When tetragonal AuPd3Am2Si4 (space group P-4m2) is calculated with r2SCAN, the 6d-projected electron count per Am site in the occupied bands is 2.2, the normalized first moment of the occupied Am 6d projected density of states about E_F is -3.43 eV, the 5f-projected electron count per Am site in the occupied bands is 6.6, the normalized first moment of the occupied Am 5f projected density of states about E_F is -0.57 eV, the 4d-projected electron count per Pd site in the occupied bands is 9.2 and the normalized first moment of the occupied Pd 4d projected density of states about E_F is -3.70 eV.

When InGaBi (space group P21/m) is calculated with r2SCAN+rVV10, the Fermi-level DOS projected onto In 5s orbitals (per eV per In atom) is 0.097, the Fermi-level DOS projected onto In 5p orbitals (per eV per In atom) is 0.30, the Fermi-level DOS projected onto Ga 4s orbitals (per eV per Ga atom) is 0.087, the Fermi-level DOS projected onto Ga 4p orbitals (per eV per Ga atom) is 0.31, the Fermi-level DOS projected onto Bi 6s orbitals (per eV per Bi atom) is 0.041 and the Fermi-level DOS projected onto Bi 6p orbitals (per eV per Bi atom) is 0.39.